{"compound": "V-Co-Rh-Ir compound VCoRhIr", "space_group": "Pmmm", "method": "DFT (r2SCAN)", "second-order elastic constant C11 [GPa]": 412, "second-order elastic constant C12 [GPa]": 208, "second-order elastic constant C13 [GPa]": 191, "second-order elastic constant C22 [GPa]": 371, "second-order elastic constant C23 [GPa]": 184, "second-order elastic constant C33 [GPa]": 400}
{"compound": "C3H7FeN2O2S", "space_group": "P-1", "method": "r2SCAN+rVV10", "second-order elastic constant C44 [GPa]": 7.4, "second-order elastic constant C55 [GPa]": 4.1, "second-order elastic constant C66 [GPa]": 6.4, "second-order elastic constant C14 [GPa]": 1.1, "second-order elastic constant C15 [GPa]": 0.8, "second-order elastic constant C16 [GPa]": -0.7}
{"compound": "lanthanum nickel phosphide La2Ni8P", "space_group": "Amm2", "method": "DFT (r2SCAN)", "second-order elastic constant C44 [GPa]": 58.7, "second-order elastic constant C55 [GPa]": 72.6, "second-order elastic constant C66 [GPa]": 42.3}
{"compound": "Ni2SbTe3", "space_group": "C2/m", "method": "DFT (r2SCAN)", "second-order elastic constant C11 [GPa]": 107, "second-order elastic constant C12 [GPa]": 41.4, "second-order elastic constant C13 [GPa]": 25.4, "second-order elastic constant C22 [GPa]": 108, "second-order elastic constant C23 [GPa]": 26.1, "second-order elastic constant C33 [GPa]": 42.0}
{"compound": "ternary skutterudite Co2Ge3Te3", "method": "DFT (r2SCAN)", "second-order elastic constant C11 [GPa]": 181, "second-order elastic constant C12 [GPa]": 42.6, "second-order elastic constant C13 [GPa]": 51.7, "second-order elastic constant C33 [GPa]": 172, "second-order elastic constant C44 [GPa]": 75.6, "second-order elastic constant C14 [GPa]": 10.5}
{"compound": "Ca2ZnSbP", "space_group": "P21/m", "method": "r2SCAN+rVV10", "second-order elastic constant C11 [GPa]": 64.0, "second-order elastic constant C12 [GPa]": 27.4, "second-order elastic constant C13 [GPa]": 22.6, "second-order elastic constant C22 [GPa]": 118, "second-order elastic constant C23 [GPa]": 24.0, "second-order elastic constant C33 [GPa]": 62.1}
{"compound": "strontium zinc fluoride SrZn2F7", "space_group": "Cmmm", "method": "DFT (r2SCAN)", "remark": "elastically unstable", "second-order elastic constant C44 [GPa]": 33.9, "second-order elastic constant C55 [GPa]": 18.2, "second-order elastic constant C66 [GPa]": -8.5}
{"compound": "formic acid (CH2O2)", "method": "r2SCAN+rVV10", "second-order elastic constant C11 [GPa]": 30.3, "second-order elastic constant C12 [GPa]": 3.2, "second-order elastic constant C13 [GPa]": 6.0, "second-order elastic constant C22 [GPa]": 20.8, "second-order elastic constant C23 [GPa]": 12.5, "second-order elastic constant C33 [GPa]": 31.3}
{"compound": "Sc-Mg-Pd compound Sc3MgPd4", "space_group": "R-3m", "method": "DFT (r2SCAN)", "second-order elastic constant C11 [GPa]": 172, "second-order elastic constant C12 [GPa]": 89.4, "second-order elastic constant C13 [GPa]": 83.7, "second-order elastic constant C33 [GPa]": 177, "second-order elastic constant C44 [GPa]": 31.3, "second-order elastic constant C14 [GPa]": -6.6}
{"compound": "Ta-Fe-Pt compound TaFe5Pt6", "space_group": "Cmmm", "method": "DFT (r2SCAN)", "second-order elastic constant C44 [GPa]": 111, "second-order elastic constant C55 [GPa]": 113, "second-order elastic constant C66 [GPa]": 174}
{"compound": "KH3P2O6", "space_group": "P2_1/c", "method": "DFT (r2SCAN)", "second-order elastic constant C44 [GPa]": 8.2, "second-order elastic constant C55 [GPa]": 9.1, "second-order elastic constant C66 [GPa]": 11.9, "second-order elastic constant C15 [GPa]": 2.0, "second-order elastic constant C25 [GPa]": 0.9, "second-order elastic constant C35 [GPa]": 0.6}
{"compound": "strontium aluminum germanide Sr2Al2Ge3", "space_group": "C2/m", "method": "DFT (r2SCAN)", "second-order elastic constant C46 [GPa]": -4.0}
{"compound": "ZrMn12", "space_group": "C2", "method": "DFT (r2SCAN)", "second-order elastic constant C11 [GPa]": 149, "second-order elastic constant C12 [GPa]": 20.1, "second-order elastic constant C13 [GPa]": 46.0, "second-order elastic constant C22 [GPa]": 144, "second-order elastic constant C23 [GPa]": 19.4, "second-order elastic constant C33 [GPa]": 144}
{"compound": "Mg-Mn-Rh compound Mg4MnRh5", "space_group": "P4/mmm", "method": "DFT (r2SCAN)", "second-order elastic constant C11 [GPa]": 202, "second-order elastic constant C12 [GPa]": 103, "second-order elastic constant C13 [GPa]": 101, "second-order elastic constant C33 [GPa]": 202, "second-order elastic constant C44 [GPa]": 86.0, "second-order elastic constant C66 [GPa]": 85.8}
{"compound": "Mg-Rh-In compound Mg6Rh5In", "space_group": "Immm", "method": "DFT (r2SCAN)", "second-order elastic constant C11 [GPa]": 209, "second-order elastic constant C12 [GPa]": 80.3, "second-order elastic constant C13 [GPa]": 57.7, "second-order elastic constant C22 [GPa]": 143, "second-order elastic constant C23 [GPa]": 100, "second-order elastic constant C33 [GPa]": 195}
{"compound": "cubic TaC", "experiment": "C11 595 GPa (B1, single crystal, ultrasonics), C12 150 GPa (B1, single crystal, neutron data), C44 190 GPa (B1, single crystal, neutron data)", "method": "DFT (r2SCAN)", "second-order elastic constant C11 [GPa]": 753, "second-order elastic constant C12 [GPa]": 135, "second-order elastic constant C44 [GPa]": 191}
{"compound": "Ga2O3", "space_group": "Pbcn", "method": "DFT (r2SCAN)", "second-order elastic constant C11 [GPa]": 336, "second-order elastic constant C12 [GPa]": 180, "second-order elastic constant C13 [GPa]": 177, "second-order elastic constant C22 [GPa]": 423, "second-order elastic constant C23 [GPa]": 125, "second-order elastic constant C33 [GPa]": 396}
{"compound": "Ag-Zn-Al compound Ag7Zn4Al", "space_group": "C2/m", "method": "DFT (r2SCAN)", "second-order elastic constant C46 [GPa]": -15.4}
{"compound": "Co-Ni compound Co5Ni2", "space_group": "C2/m", "method": "DFT (r2SCAN)", "second-order elastic constant C11 [GPa]": 363, "second-order elastic constant C12 [GPa]": 182, "second-order elastic constant C13 [GPa]": 115, "second-order elastic constant C22 [GPa]": 287, "second-order elastic constant C23 [GPa]": 189, "second-order elastic constant C33 [GPa]": 363}
{"compound": "magnesium niobium cobalt antimonide MgNb2Co3Sb3", "space_group": "Cc", "method": "DFT (r2SCAN)", "second-order elastic constant C44 [GPa]": 91.9, "second-order elastic constant C55 [GPa]": 92.3, "second-order elastic constant C66 [GPa]": 85.5, "second-order elastic constant C15 [GPa]": -10.9, "second-order elastic constant C25 [GPa]": 10.6, "second-order elastic constant C35 [GPa]": -0.8}
{"compound": "V-Rh-Ir compound V2RhIr5", "space_group": "Amm2", "method": "DFT (r2SCAN)", "second-order elastic constant C44 [GPa]": 212, "second-order elastic constant C55 [GPa]": 154, "second-order elastic constant C66 [GPa]": 159}
{"compound": "ordered LaAs0.25P0.75", "space_group": "Cmmm", "method": "r2SCAN+rVV10", "second-order elastic constant C11 [GPa]": 136, "second-order elastic constant C12 [GPa]": 27.9, "second-order elastic constant C13 [GPa]": 65.2, "second-order elastic constant C22 [GPa]": 175, "second-order elastic constant C23 [GPa]": 27.9, "second-order elastic constant C33 [GPa]": 136}
{"compound": "Sr-Ca-Ga-Sn compound SrCaGaSn", "space_group": "Amm2", "method": "DFT (r2SCAN)", "second-order elastic constant C44 [GPa]": 21.4, "second-order elastic constant C55 [GPa]": 29.1, "second-order elastic constant C66 [GPa]": 35.8}
{"compound": "NiP2TeO8", "space_group": "P-1", "method": "r2SCAN+U", "second-order elastic constant C24 [GPa]": 1.0, "second-order elastic constant C25 [GPa]": -5.0, "second-order elastic constant C26 [GPa]": 3.1, "second-order elastic constant C34 [GPa]": 0.0, "second-order elastic constant C35 [GPa]": -20.9, "second-order elastic constant C36 [GPa]": 10.5}
{"compound": "calcium niobium molybdenum oxide Ca2NbMoO6", "space_group": "P2_1/c", "method": "r2SCAN+U", "second-order elastic constant C46 [GPa]": 6.5}
{"compound": "MgZnPdO4", "space_group": "Imma", "method": "DFT (r2SCAN)", "second-order elastic constant C44 [GPa]": 83.3, "second-order elastic constant C55 [GPa]": 70.0, "second-order elastic constant C66 [GPa]": 51.3}
{"compound": "yttrium platinum germanide Y2Pt6Ge", "space_group": "P-3m1", "method": "DFT (r2SCAN)", "second-order elastic constant C11 [GPa]": 288, "second-order elastic constant C12 [GPa]": 119, "second-order elastic constant C13 [GPa]": 138, "second-order elastic constant C33 [GPa]": 233, "second-order elastic constant C44 [GPa]": 27.2, "second-order elastic constant C14 [GPa]": 19.3}
{"compound": "Ag3SbSe2S2", "space_group": "C2", "method": "r2SCAN+rVV10", "second-order elastic constant C44 [GPa]": 14.3, "second-order elastic constant C55 [GPa]": 10.1, "second-order elastic constant C66 [GPa]": 20.1, "second-order elastic constant C15 [GPa]": -9.0, "second-order elastic constant C25 [GPa]": -1.8, "second-order elastic constant C35 [GPa]": 1.8}
{"compound": "cadmium zinc telluride CdZn2Te3", "space_group": "Cc", "method": "r2SCAN+rVV10", "second-order elastic constant C11 [GPa]": 81.1, "second-order elastic constant C12 [GPa]": 35.6, "second-order elastic constant C13 [GPa]": 29.7, "second-order elastic constant C22 [GPa]": 81.7, "second-order elastic constant C23 [GPa]": 30.0, "second-order elastic constant C33 [GPa]": 85.2}
{"compound": "TlTcH2Cl8", "space_group": "C2/m", "method": "r2SCAN+rVV10", "second-order elastic constant C11 [GPa]": 17.3, "second-order elastic constant C12 [GPa]": 9.8, "second-order elastic constant C13 [GPa]": 5.3, "second-order elastic constant C22 [GPa]": 13.5, "second-order elastic constant C23 [GPa]": 5.8, "second-order elastic constant C33 [GPa]": 57.5}
{"compound": "Ni5Si2", "space_group": "Cccm", "method": "DFT (r2SCAN)", "second-order elastic constant C11 [GPa]": 319, "second-order elastic constant C12 [GPa]": 178, "second-order elastic constant C13 [GPa]": 184, "second-order elastic constant C22 [GPa]": 337, "second-order elastic constant C23 [GPa]": 131, "second-order elastic constant C33 [GPa]": 343}
{"compound": "AgAsOS", "space_group": "P2_1", "method": "DFT (r2SCAN)", "second-order elastic constant C11 [GPa]": 49.8, "second-order elastic constant C12 [GPa]": 23.2, "second-order elastic constant C13 [GPa]": 18.4, "second-order elastic constant C22 [GPa]": 57.1, "second-order elastic constant C23 [GPa]": 12.1, "second-order elastic constant C33 [GPa]": 31.2}